DFT results

r2SCAN+rVV10 with HSE06 band edges run on film of copper gallium sulfide (110) on cadmium telluride (110) finished: ΔEv (CuGaS2 relative to CdTe) = -0.23 eV, ΔEc (CuGaS2 relative to CdTe) = 0.66 eV
r2SCAN+rVV10 with HSE06 band edges run on film of KHgF3 (110) on gallium arsenide (110) finished: ΔEv (KHgF3 relative to GaAs) = -2.02 eV, ΔEc (KHgF3 relative to GaAs) = -1.16 eV
r2SCAN+rVV10 with HSE06 band edges run on film of orthorhombic barium titanate (100) on AgScO2 (01-12) finished: ΔEv (BaTiO3 relative to AgScO2) = -1.27 eV, ΔEc (BaTiO3 relative to AgScO2) = -1.28 eV
r2SCAN+rVV10 with HSE06 band edges run on film of magnesium selenide (100) on strontium bismuth tantalate (100) finished: ΔEv (MgSe relative to SrBi2Ta2O9) = 1.85 eV, ΔEc (MgSe relative to SrBi2Ta2O9) = 0.65 eV
r2SCAN+rVV10 with dielectric-dependent hybrid r2SCAN band edges run on film of copper indium diselenide (110) on cadmium tin phosphide (110) (remark: not checked against measurements) finished: ΔEv (CuInSe2 relative to CdSnP2) = 0.13 eV, ΔEc (CuInSe2 relative to CdSnP2) = -0.38 eV
r2SCAN+rVV10 with HSE06 band edges run on F-43m BeSe(110) on Cmc21 Ca3Ti2O7(100) finished: ΔEv (BeSe relative to Ca3Ti2O7) = 2.14 eV, ΔEc (BeSe relative to Ca3Ti2O7) = 1.45 eV
r2SCAN+rVV10 with HSE06 band edges run on film of lithium fluoride (100) on YNiBi (100) finished: ΔEv (LiF relative to YNiBi) = -6.90 eV, ΔEc (LiF relative to YNiBi) = 4.73 eV
r2SCAN+rVV10 with HSE06 band edges run on P3121 Te(10-10) on Fd-3m Si(100) finished: ΔEv (Te relative to Si) = 0.42 eV, ΔEc (Te relative to Si) = -0.29 eV